DFT results

| Compound | Space group | Functional | Result |
|---|---|---|---|
| strontium hexafluorogermanate | Fm3̄m | DFT (r2SCAN) | cell volume (32 atoms) 595.0 Å³ |
| Ca3NiTiO6 | R-3c | DFT-PBEsol | cell volume V (hexagonal axes) 771.5 Å³; number of atoms in the cell 66; volume per atom 11.69 Å³ |